Simulation summary

Nb2Ga [I4/mcm] was studied in r²SCAN, where its unsigned quadrupole coupling constant (QCC) of Ga equals 28.2 MHz and its highest nuclear quadrupole resonance frequency of gallium equals 14.1 MHz.
In16O17 [Amm2] was studied in r²SCAN, where its heat of formation equals -1.56 eV atom⁻¹.
Ti6Ge2N9 [R-3m] was studied in r²SCAN, where its energy relative to competing phases equals 37 meV per atom and its total density of states (TDOS) at E_F equals 0.27 per eV per atom.
An atomically thin sheet of KSnFI2 [P2_1/m] (N = 2 layers) was studied in r²SCAN+rVV10, where its cleaving energy equals 0.28 J m-2.
Within r²SCAN, V5Ru6As [Immm] is found to have an elastic stiffness C44 of 123 GPa, an elastic stiffness C55 of 137 GPa and an elastic stiffness C66 of 131 GPa.
Within r²SCAN+rVV10, EuAl2Br8 [P2/c] is found to have a N_V (300 K) of 5.9e+21 cm^-3 and a valence-band separation E_v1 − E_v2 within the VBM spin channel of 0.00 eV.
Within r²SCAN, ferroelectric barium aluminate is found to have a maximum polar-mode LO frequency ω_LO of 944 cm⁻¹.
Sn2Ge3Se2Te3 [Imm2] was studied in r²SCAN, where its heat of formation equals -0.14 eV atom⁻¹.
Within r²SCAN + spin-orbit coupling, p-type carriers in AgBi2InS5 [Cmc2_1] (remark: The undoped crystal's own electrons and holes change the coefficient by 10 μV/K or more up to 10¹⁸ per cm³ at 900 K, and the second set's often at heavier doping and lower temperature too. Those values hang on the gap, and on giving electrons and holes the same relaxation time. r2SCAN usually makes a gap too narrow. HSE06 gives these bands a gap of 1.51 eV) is found to have a Seebeck coefficient at 300 K and a carrier concentration of 1e+18 cm⁻³ of 552 μV/K, a Seebeck coefficient at 300 K and a carrier concentration of 1e+19 cm⁻³ of 356 μV/K, a Seebeck coefficient at 300 K and a carrier concentration of 1e+20 cm⁻³ of 177 μV/K and a Seebeck coefficient at 300 K and a carrier concentration of 1e+21 cm⁻³ of 51 μV/K.
NiTiTeO6 [P-31c] (300 K) was studied in r²SCAN+U, where its cubic anharmonic force as a percentage of the harmonic force at classical thermal displacements equals 13, its percentage of the inverse lifetime of heat-carrying phonons due to four-phonon collisions equals 5 and its percentage of κ_lat carried by phonon coherences equals 4.
RbNa2H3 [Immm] (-0.75% uniaxial strain parallel to [001]) was studied in HSE, where its volume equals 18.4 Å³ per atom.
Within r²SCAN+U, Ni(VO)2(PO4)2·4H2O [I4/m] is found to have a band gap pressure coefficient of 11.4 meV/GPa, a computed volumetric deformation potential of the energy gap of -0.90 eV, a computed change in the smallest direct energy gap per unit volumetric strain of -0.57 eV, a d ln μ/d ln V of the magnetic moment μ of 0.13 and a bulk modulus of 79.3 GPa.